Simulation summary

Calculations on orthorhombic Cl2 I1 O2 Tl1 [Cmcm] with r²SCAN+rVV10 yield an electron band mass of 0.38 mₑ.

With r2SCAN, we obtain for monoclinic Ag1 Na2 S6 Tl3 [C2/m] an electron band mass of 0.57 mₑ.

With r2SCAN, we obtain for cubic Ba2BiTaO6 [Fm-3m] (at 10 GPa) an electron band mass of 0.91 mₑ.

Calculations on rhombohedral O5 Sc2 Zn2 [R3m] with r2SCAN yield an electron band mass of 0.78 mₑ.